According to r²SCAN, MnPd2Au9 (P4/mmm, No. 123) has a Fermi-level DOS including spin-orbit effects of 0.33 per eV per atom. At the r²SCAN level, CsKBiO3 (C2/c) shows a Fermi-level DOS including spin-orbit effects of 0.18 per eV per atom. At the r²SCAN level, MgRuPdSn (F-43m, No. 216) shows a Fermi-level DOS including spin-orbit effects of 0.40 per eV per atom. According to r²SCAN, YTa2Fe9 (R-3m, No. 166) has a Fermi-level DOS including spin-orbit effects of 0.48 per eV per atom and a cohesive energy with SOC of 5.09 eV atom⁻¹. According to r²SCAN, PdAg8Au3 (P2/m, No. 10) has a Fermi-level DOS including spin-orbit effects of 0.25 per eV per atom. At the r²SCAN level, Ti2Ir2In (P4/mbm, No. 127) shows a Fermi-level DOS including spin-orbit effects of 0.68 per eV per atom. According to r²SCAN, Ni8Al2Sb (C2/m, No. 12) has a Fermi-level DOS including spin-orbit effects of 0.80 per eV per atom. According to r2SCAN+rVV10, Li3La2PaSe6 (C2/m, No. 12) has a Fermi-level DOS including spin-orbit effects of 0.53 per eV per atom.